| formula | symmetry | functional | result |
|---|---|---|---|
| Sr2Pt4AlGe3 | P-4m2 | r²SCAN | unit-cell volume (Z = 1) 195.9 Å³; volume per atom 19.59 Å³ |
| NaCu15P16N32 | I-4, No. 82 | r²SCANh | unit cell volume (Z = 2) 1229 Å³ |
| C15H14BrNO | C2, No. 5 | r²SCAN+rVV10 | unit-cell volume (Z = 4) 1271 Å³ |
| AuGaSSe | P3m1, No. 156 | rev-vdW-DF2 | conventional cell volume 88.74 Å³; number of atoms in the cell 4 |
| MnZrN | P4/nmm | r²SCAN | volume of the unit cell (Z = 2) 77.58 Å³ |
| Lu2I2Br | C2/m, No. 12 | r²SCAN+D4 | conventional cell volume (Z = 4) 652.8 Å³ |
| Ti3Mo2As4 | C2/m, No. 12 | r²SCAN | volume of the conventional unit cell (18 atoms) 316.1 Å³; volume per atom 17.56 Å³ |
| Cu2Zn2Ge3I12 | P-1, No. 2 | r²SCAN+rVV10 | unit-cell volume 1289 Å³; number of formula units Z 2 |
| LiIO3 | P63 | r²SCAN | volume of the unit cell (10 atoms) 133.5 Å³ |
| PtMoSe3Te | P3m1, No. 156 | DFT-LDA | unit cell volume 127.0 Å³; number of atoms in the cell 6; volume per atom 21.17 Å³ |
| C2H9ClFeN3O3S | P-1, No. 2 | r²SCAN+rVV10 | unit cell volume (Z = 2) 422.8 Å³; volume per atom 10.57 Å³ |
| TaWRu3Co3 | P4mm | r²SCAN | unit cell volume (Z = 1) 104.0 Å³ |